Compound & Space group & Method & Result \\
\hline
BaTiSe3 & P4mm & MACE-MPA-0 (machine-learned potential) & volume of the conventional unit cell (Z = 1) 133.0 Å³; volume per atom 26.60 Å³ \\
FeB4 & Pnnm & MACE-MPA-0 (machine-learned potential) & volume of the conventional unit cell 70.39 Å³; number of atoms in the cell 10 \\